DFT results

Task: estimate the GGA-PBEsol result for GaSn₃C₃N in #6.
Answer: cell volume (8 atoms) 118.7 Å³

Task: estimate the PET-MAD-S 1.6 (machine-learned potential) result for Pt₃In₂Sb in #63.
Answer: cell volume (24 atoms) 488.8 Å³ and volume per atom 20.37 Å³

Task: estimate the PET-OMat-S+D3(BJ) (machine-learned potential) result for InGa₂Al₃Sb₆ in #5.
Answer: cell volume (Z = 2) 717.9 Å³ and volume per atom 29.91 Å³

Q: What does DFT-LDA give for Al₃N₂As in #119?
A: The cell volume (12 atoms) is 161.2 Å³.

Task: estimate the r2SCAN meta-GGA result for Ti₂GeWN₆ in #14.
Answer: cell volume (Z = 8) 934.4 Å³

Task: estimate the MACE-MPA-0 (machine-learned potential) result for Co6NiPtSi8 in R3.
Answer: cell volume (hexagonal axes) 540.6 Å³ and number of atoms in the cell 48

Task: estimate the r2SCAN meta-GGA result for LiCuSi in #69.
Answer: cell volume 319.2 Å³, number of atoms in the cell 24 and volume per atom 13.30 Å³

Q: What does r2SCAN meta-GGA give for Cd3Mg2Cu2As4 in P-3m1?
A: The cell volume is 220.0 Å³ and the number of atoms in the cell is 11.

Q: What does r2SCAN meta-GGA give for Ag2CdSiO4 in I-4?
A: The cell volume is 212.6 Å³ and the number of atoms in the cell is 16.

Task: estimate the PW91 result for PdCo₃ in #123.
Answer: cell volume 48.42 Å³ and number of formula units Z 1

Q: What does r²SCANh give for Sr3WO6 in P21/c?
A: The cell volume is 293.2 Å³ and the number of formula units Z is 2.

Task: estimate the r2SCAN meta-GGA result for Nb₆VFe in #139.
Answer: cell volume (Z = 2) 266.2 Å³ and volume per atom 16.64 Å³

Q: What does r2SCAN meta-GGA give for Sr₂TiReO₆ in #124?
A: The cell volume is 244.0 Å³ and the number of formula units Z is 2.

Q: What does MACE-MPA-0 (machine-learned potential) give for Er4Co4B3C in Fmmm?
A: The cell volume is 753.7 Å³ and the number of formula units Z is 4.

Task: estimate the r2SCAN meta-GGA result for Pd₄Au₃Al in #139.
Answer: cell volume (16 atoms) 250.9 Å³ and volume per atom 15.68 Å³

Task: estimate the r2SCAN meta-GGA result for Ruddlesden-Popper barium orthostannate.
Answer: cell volume 230.3 Å³ and number of atoms in the cell 14